Computed values

When trigonal Se6Sn2Te in P-31m is calculated with r2SCAN+D3(BJ), the unit cell volume is 242.2 Å³ and the number of formula units Z is 1.